Calculated properties

r2SCAN+U+rVV10 gives Ag3MnCl8 [C2/m, monoclinic] a formation enthalpy of -0.8 eV per atom.
r2SCAN with HSE06 band edges gives a F atom occupying a S lattice site (FS) in 3R beta-CuSCN [R3m, rhombohedral] (remark: further charges may be stable) a PL FWHM (300 K, electron capture, initial charge 0) of 0.43 eV.
r2SCAN+rVV10 gives Ag2SeBr8 [P-1, triclinic] a distance to the convex hull of 47 meV/atom, a cohesive energy of 2.09 eV per atom and a density of 4.83 g/cm³.
LDA gives Cs2PbCl2At2 [I4/mmm, tetragonal] a hole effective mass (harmonic mean over directions) of 0.645 m₀.
strained cells' stresses (r2SCAN) gives La3Au3Bi2Sb2 [I213, cubic] (temperature: 900, bands: hse06, carriers: holes, doping: 19) a longitudinal modulus C_L as entered in AMSET of 125 GPa.
r2SCAN+rVV10 predicts that Cs2AgHCl6 [P42/mnm] has a m_h* (ab plane) of 1.4 m₀.
HSE06 predicts that Sb substituting for Te in CuAlSeTe [Cc] (1 in 8) (remark: doubtful: it includes the strain energy of another functional's geometry) has an energy of substitution of 1.8 eV.
r²SCAN gives Na4NpO5 [I4/m, tetragonal] (at 600 K) a frequency ω at which the normalized cumulative κ_L reaches 50% of 54 1/cm and a frequency ω at which the normalized cumulative κ_L reaches 90% of 438 1/cm.
r2SCAN+rVV10 gives C8H5CuN2O2 [P21/c, monoclinic] an EFG V_zz (Cu) of 10.9 ×10²¹ V/m², an asymmetry parameter of the electric field gradient at Cu of 0.55, a size of the Cu NMR quadrupolar coupling C_Q of 58.2 MHz and a highest NQR transition frequency for Cu of 30.5 MHz.
r2SCAN shifted to the HSE06 gap + SOC gives Li2PbGeS4 [I-42m] a RI at 589 nm (polarization ⊥ c) of 3.06 and a refractive index n_c at 589 nm of 2.95.
r²SCAN predicts that La3NiC4 [C2/m, monoclinic] has a bulk modulus K of 91 GPa.
r²SCAN gives Sr2MgMoO6 [P21/c] (at 300 K) a third-order anharmonic force in classically sampled thermal configurations as a percent of the harmonic force of 14, a 100 × τ_4ph⁻¹/τ_total⁻¹ for heat-carrying modes of 15 and a percentage of lattice thermal conductivity from wave-like tunnelling of 21.
r2SCAN+rVV10 gives K2HgSnTe4 [I-42m, tetragonal] an energy offset between the first and second valence bands of 0.04 eV.
r2SCAN shifted to the HSE06 gap + SOC gives Li2(OH)At [Pnma, orthorhombic] a n_∞ of 1.79, an electronic contribution to the dielectric constant of 3.21, a RI at 589 nm of 1.85, a static electronic birefringence of 0.058, a Δn at 589 nm of 0.063 and an Abbe number (ν_d) of 18.
r²SCAN gives Na3Ca2TaO6 [Fddd, orthorhombic] (at 600 K) an upper cut-off frequency enclosing 50% of the integrated spectral thermal conductivity κ(ω) for 100 nm grains of 73 1/cm and an upper cut-off frequency enclosing 90% of the integrated spectral thermal conductivity κ(ω) for 100 nm grains of 254 1/cm.
r²SCAN predicts that Pb2SnSiAs4 [I-4, tetragonal] (remark: doubtful) has a hole effective mass (harmonic mean over directions) of 0.513 m₀.
r2SCAN+U ΔSCF, scaled to measurement predicts that LaYI2Cl4 [C2, monoclinic] has a predicted lowest Ce³⁺ 4f → 5d excitation energy of 3.44 eV.
r²SCAN predicts that a dilute solid solution of phosphorus in YNi2Ge2 [I4/mmm, tetragonal] (remark: it replaces Ge; with a chemical potential of -0.95 eV for the replaced atom) has a heat of solution with respect to the pure elemental solute of -1.99 eV.
r²SCAN gives Ba3Au3In8 [Immm] a L* (CIELAB colour) of 83, a CIELAB a* of -2, a CIELAB b* (+ yellow, − blue) of 0.00 and a C* value in CIELAB color space of 2.
r²SCAN predicts that NbPd8 [I4/mmm, tetragonal] has a D(E_F) of 0.64 per eV per atom.
r²SCAN predicts that LaCuOTe [P4/nmm, tetragonal] has an energy offset between the first and second valence bands of 0.00 eV.
MACE-MPA-0 (machine-learned potential) gives Pt2PdGa [Fmmm, orthorhombic] a bulk modulus K of 183 GPa.
r²SCAN gives Au4In2SnSb [Fmmm, orthorhombic] an Au 5d contribution to N(E_F) in states per eV per Au atom of 0.081, an In 5s contribution to N(E_F) in states per eV per In atom of 0.12, an In 5p contribution to N(E_F) in states per eV per In atom of 0.37, a Sn 5s contribution to N(E_F) in states per eV per Sn atom of 0.092, a Sn 5p contribution to N(E_F) in states per eV per Sn atom of 0.52 and a Sb 5s contribution to N(E_F) in states per eV per Sb atom of 0.057.
r²SCAN predicts that Hf3Cu2Al7 [R-3m, rhombohedral] (remark: metallic, and in good metals electrons carry most of the heat) has a B/G ratio of 1.41, a longitudinal wave velocity of 5.86 km/s, a shear wave velocity of 3.53 km/s, a mean sound velocity v_m of 3.91 km/s, a Debye temperature T_D of 461 K and a minimum lattice thermal conductivity of 1.1 W/m·K.